DFT results

| Compound | System | expt. | Functional | Calculated smallest direct gap [eV] |
|---|---|---|---|---|
| argutite (germanium dioxide) | +1.5% (001) biaxial strain, out-of-plane dimension fixed | unstrained GeO2 (rutile, P42/mnm): band gap = 4.68 eV | r²SCAN | 1.960 |